Computed values

crystal  space group  case  theory  result
YMg11Pd  C2/m, #12  (021) surface, terminated by half a layer of Mg, with Mg and Mg3Pd beneath and, on the other side, terminated by half a layer of Mg, with YMg4 beneath  DFT (r2SCAN)  average surface formation energy 0.87 J m-2; azimuthally averaged mean surface stress (tensile > 0) 0.8 N/m
mitrofanovite Pt3Te4  R-3m  (0001) surface, ending in Te over Pt  r2SCAN+rVV10  average surface formation energy 0.32 J m-2; E_cleav 39.7 meV Å⁻²; azimuthally averaged mean surface stress (tensile > 0) 0.6 N/m
Co3Ga  Fm-3m  (111) surface, ending in Ga over Co and, on the other side, ending in Co over Co and Co  DFT (r2SCAN)  average surface formation energy 2.17 J m-2; azimuthally averaged mean surface stress (tensile > 0) 2.0 N/m
Bi2NiO6  P42/mnm, #136  (001) surface, NiO2-terminated, with BiO2 beneath and, on the other side, BiO2-terminated, with BiO2 beneath  DFT (r2SCAN)  average surface formation energy 1.26 J m-2; azimuthally averaged mean surface stress (tensile > 0) 1.1 N/m
Heusler Rh2MnSn  Fm-3m, #225  (100) surface, terminated by 2 Rh, with MnSn beneath and, on the other side, MnSn-terminated, with 2 Rh beneath  DFT (r2SCAN)  average surface formation energy 2.11 J m-2; azimuthally averaged mean surface stress (tensile > 0) 2.9 N/m
TiPtAl  P63/mmc, #194  (0001) surface, PtAl-terminated, with Ti beneath and, on the other side, Ti-terminated, with PtAl beneath  DFT (r2SCAN)  average surface formation energy 1.59 J m-2; azimuthally averaged mean surface stress (tensile > 0) 2.1 N/m
BaSb2Xe5F22  Fmmm  (010) surface, ending in F over 4 F and, on the other side, ending in 2 F over 2 F  DFT (r2SCAN)  average surface formation energy 0.16 J m-2; occupied surface-state energy referenced to the valence band top 0.81 eV; azimuthally averaged mean surface stress (tensile > 0) 0.1 N/m
Ba5Bi3  P63/mcm, #193  (10-10) surface, Ba-terminated, with Ba and Bi beneath and, on the other side, BaBi-terminated, with Ba beneath  r2SCAN+rVV10  average surface formation energy 0.59 J m-2; azimuthally averaged mean surface stress (tensile > 0) 0.4 N/m
ScPtSi  Pnma, #62  (100) surface, PtSi-terminated, with PtSi beneath and, on the other side, terminated by 2 Sc, with PtSi beneath  DFT (r2SCAN)  average surface formation energy 1.84 J m-2; azimuthally averaged mean surface stress (tensile > 0) 1.1 N/m
Rh6Zn5Si  Immm, #71  (011) surface, Zn-terminated, with Rh, Zn and Rh beneath and, on the other side, Rh-terminated, with Zn beneath  DFT (r2SCAN)  average surface formation energy 2.14 J m-2; azimuthally averaged mean surface stress (tensile > 0) 1.5 N/m
Co5Al3  Cmmm  (001) surface, ending in Co3Al over Co2Al2 and, on the other side, ending in Co2Al2 over Co3Al  DFT (r2SCAN)  average surface formation energy 2.33 J m-2; azimuthally averaged mean surface stress (tensile > 0) 2.1 N/m
CuAlTeSe  Cc, #9  (110) surface, Cu-terminated, with Te and Cu beneath and, on the other side, Te-terminated, with Al beneath  DFT (r2SCAN)  average surface formation energy 0.42 J m-2; azimuthally averaged mean surface stress (tensile > 0) 0.4 N/m
Cu6Zn3Sn3Se4S8  Cm  (20-1) surface, ending in Zn3Sn3S6 over Cu6Se4S2 and, on the other side, ending in Cu6Se4S2 over Zn3Sn3S6  DFT (r2SCAN)  average surface formation energy 0.49 J m-2; azimuthally averaged mean surface stress (tensile > 0) 0.8 N/m
LaMn4Al8  I4/mmm, #139  (100) surface, Al-terminated, with Al and 4 Mn beneath and, on the other side, LaAl4-terminated, with Al beneath  DFT (r2SCAN)  average surface formation energy 1.41 J m-2; azimuthally averaged mean surface stress (tensile > 0) 0.4 N/m
Ca3Ag2Al7  R-3m, #166  (10-11) surface, Ca-terminated, with Al beneath and, on the other side, Al-terminated, with Ca beneath  DFT (r2SCAN)  average surface formation energy 1.01 J m-2; azimuthally averaged mean surface stress (tensile > 0) 1.0 N/m
Ti2GeN  P63/mmc, #194  (0001) surface, Ti-terminated, with N beneath and, on the other side, Ge-terminated, with Ti beneath  DFT (r2SCAN)  average surface formation energy 2.41 J m-2; azimuthally averaged mean surface stress (tensile > 0) 1.8 N/m